First-principles data

## orthorhombic LuSbO4 (#18)
PW91 results
remark: doubtful: it relaxed to a cell whose proportions differ from the given one's by over 8%
unit cell volume (12 atoms): 153.9 Å³

## monoclinic In2GaAlN4 (#6)
GGA-PBE results
unit-cell volume: 107.5 Å³
number of formula units Z: 1
volume per atom: 13.43 Å³